Simulation summary

[r²SCAN+rVV10 with HSE06 band edges] Mg3Sb2(0001) on top of BaF2(111): VBO (Mg3Sb2 relative to BaF2) = 7.66 eV, CBO (Mg3Sb2 relative to BaF2) = -0.659 eV
[DFT-r2SCAN] Ba5F5GaLiN3 (Pnma): theoretical min. direct gap = 1.74 eV
[DFT-r2SCAN] BaZrSi3O9 (P-6c2) (remark: signs depend on the cell's orientation): r22^el = -0.25 pm/V
[DFT-HSE06] Au3AlBi (P-1): theoretical energy gap including spin-orbit interaction = 0.00 eV
[DFT-HSE06] HfZr2Ru3 (P4/mmm): wavenumber of the lowest-lying optical phonon at the Brillouin zone centre (negative if imaginary) = 85.59 cm^-1
[HSE06 with spin–orbit coupling] AgLa3S7Sn (P63), holes: Seebeck coefficient at 300 K and a carrier concentration of 1e+18 cm⁻³ = 547 μV K⁻¹, Seebeck coefficient at 300 K and a carrier concentration of 1e+19 cm⁻³ = 352 μV K⁻¹, Seebeck coefficient at 300 K and a carrier concentration of 1e+20 cm⁻³ = 181 μV K⁻¹, Seebeck coefficient at 300 K and a carrier concentration of 1e+21 cm⁻³ = 59 μV K⁻¹
[DFT-r2SCAN] Al3As3BeTe (R3m): bulk modulus B = 71 GPa
[DFT-r2SCAN] CrFe3Hf2 (R-3m): largest sphere-integrated spin magnetic moment = 2.28 μB
[DFT-r2SCAN] LaN3Ta (Cm): elastic constant C46 = 7.1 GPa
[DFT-r2SCAN] K2CdAu4S4 (Ibam): energy separation between the two highest valence bands = 0.04 eV
[the RPA on formation and cohesion (on r²SCAN's orbitals)] NTi2Zn (Cmcm) (remark: from hcp Ti): RPA formation energy = -1.05 eV per atom
[DFT-r2SCAN] AsNaO5Ru (C2/c): effective mass of electrons = 0.92 m0